First-principles data

formula & symmetry & theory & highest polar longitudinal optical phonon frequency [cm^-1] \\
\hline
BiTaO4 & P-1 & r2SCAN & 896 \\